DFT results

When F6 In1 K3 (No. 201) is calculated with r²SCAN shifted to the HSE06 gap, the long-wavelength index of refraction is 1.40, the high-frequency dielectric constant is 1.95, the n(589 nm) is 1.40, the Abbe number is 92, the energy at which direct absorption first reaches 1 per micrometre is 8.01 eV and the calculated onset–gap separation (E_onset − E_gap) is 0.41 eV.

When the (110) facet of Cr1 Mo3 (No. 123) (8.7-Å-thick slab) is calculated with PET-OMat-S (machine-learned potential), the γ_surf is 2.74 J/m2.

When a native H interstitial (Hᵢ) in H10 Mg3 Rb4 (No. 64) is calculated with r²SCAN with HSE06 band edges, the no-phonon line energy for hole trapping by the defect in charge state -1 is 2.49 eV and the Franck–Condon relaxation energy on hole trapping by the -1 charge state is 1.91 eV.

We ran r2SCAN on Au1 Hf2 Ni2 Zn3 Zr1 (No. 38) and found that its density of states at the Fermi energy is 0.56 per eV per atom.

When HfTaPd6 (P4/mmm) is calculated with PBEsol, the bulk modulus is 218 GPa.

We ran r2SCAN on Sc3MgO (P3m1) (remark: the magnetic order is undecided) and found that its maximum local magnetic moment is 0.47 μB, its saturation magnetization is 0.00 T, its magnitude of the spin polarization at the Fermi level is 0.00 % and its energy by which FM order is favored over the best competing order is -1 meV per magnetic atom.

We ran rVV10 on Au1 Ga1 Te2 (No. 1) (-0.5% biaxial strain parallel to (001)) and found that its strain energy per atom is 0.306 meV/atom and its mean biaxial stress (tension positive) is -0.323 GPa.

We ran DD-r²SCANH with spin-orbit coupling on Cu1 Na1 Te1 (No. 109) and found that its calculated bandgap energy is 1.43 eV.

We ran r²SCAN+rVV10 on C₁₃H₁₅N₃O₈ (No. 2) and found that its conduction-band effective mass is 22.00 m_e.

We ran r2SCAN on Pd1 Sc3 Te2 Zr3 (No. 189) and found that its resistivity × MFP, worst axis is 83.1 ×10⁻¹⁶ Ω m².

We ran r2SCAN on Ir1 La1 P2 Rh1 (No. 129) and found that its DOS at E_F with SOC is 0.51 per eV per atom and its cohesive energy including spin-orbit coupling is 5.66 eV per atom.

We ran r²SCAN+rVV10 on the (101) facet of Nb1 O3 Sr1 (No. 62) and found that its γ_surf is 1.51 J/m2.